* La2Pd5Pt (Pbam): DFT (r2SCAN) product of resistivity and electron mean free path along the least favourable axis 23.2 ×10⁻¹⁶ Ω m²
* trigonal CsPu₂Br₆ (P3̄1m, No. 162): r2SCAN+U nearest-neighbour Pu–Br distance 2.96 angstrom, nearest-neighbour Cs–Br distance 3.66 angstrom
* KWF6 (P-1): r2SCAN+U convex hull distance ΔE_hull 0.0 meV/atom, D_calc 4.70 g cm⁻³
* monoclinic Ag₂CdSiSe₂S₂ (C2, No. 5), (110)-oriented surface, terminated by half a layer of Cd, with S beneath, from the bulk band edges: hybrid DFT (HSE06) CBM depth below vacuum 4.26 eV
* orthorhombic YMgRh (Pnma, No. 62): DFT (r2SCAN) relative increase in electrical resistivity with temperature at 300 K 0.35 % per K, electrical resistivity at 77 K 4.6 uOhm cm, electrical resistivity ρ at 300 K of a 8 nm wire oriented along the most favourable of the three axes 33 uOhm cm, current-weighted MFP at 300 K 8.1 nm, Drude lifetime τD at T = 300 K 14 fs, electronic part of the thermal conductivity at 300 K derived from the electrical resistivity via the W–F law 29 W/(m K)
* tetragonal K₂Rb₂SSe (P4mm, No. 99): DFT (PBEsol) me* 0.30 m₀
* cubic diamond (C): r2SCAN+rVV10 D_calc 3.54 g cm⁻³, energy above the convex hull of competing phases 72 meV/atom, cohesive energy of the solid 7.64 eV atom⁻¹ [experiment: density 3.52 g/cm³ (diamond, CVD), cohesive energy 170 kcal/mol (diamond, heat of vaporization)]
* monoclinic C₁₆H₁₃ClOS (Cc, No. 9): r2SCAN+rVV10 shifted to the HSE06 gap refractive index along the b axis at 589 nm 1.63, refractive index at 589 nm at 16° to the c axis 1.95, refractive index at 589 nm in a direction 15° from the a axis 2.79
* CaLa2Ag2Al7 (R-3m): DFT (r2SCAN) principal component of the electric field gradient at the calcium site 1.21 ×10²¹ V/m², EFG asymmetry parameter η at the Ca site 0.00, Ca quadrupolar coupling constant CQ (absolute value) 1.19 MHz, highest Ca NQR frequency 0.256 MHz, principal component of the electric field gradient at the lanthanum site -1.67 ×10²¹ V/m², EFG asymmetry parameter η at the La site 0.00
* tetragonal Ba₂RhIr₃Sn₄ (P4̄m2, No. 115): DFT (r2SCAN) K0 102 GPa
* orthorhombic Pd₃ScO₆ (Cmmm, No. 65): DFT (r2SCAN) palladium 4d occupation number per atom 8.2, EF-referenced center of mass of the occupied Pd 4d partial DOS -3.94 eV, scandium 3d occupation number per atom 1.1, EF-referenced center of mass of the occupied Sc 3d partial DOS -4.82 eV, oxygen 2p occupation number per atom 4.9, EF-referenced center of mass of the occupied O 2p partial DOS -4.92 eV
* CaOsO3 (Pnma): DFT (r2SCAN) modulus of elasticity in shear 75 GPa, elastic modulus 201 GPa
* trigonal Cd₅ZnS₄Se₂ (P3m1, No. 156), neutral V_S (site 1 of 4), vs. pure elements, 36 atoms/cell: DFT (r2SCAN) E_form 3.16 eV
* KBr2 (C2/m): B1WC calculated E_gap 3.43 eV
* orthorhombic Ni₂HfGe (Cmcm, No. 63): DFT (r2SCAN) Re(ε) at 633 nm 3.8, Im(ε) at 633 nm 22
* rhombohedral AlGa₃P₃As (R3m, No. 160): PET-OMat-S (machine-learned potential) lowest zone-centre optic mode frequency (negative when imaginary) 61.85 cm^-1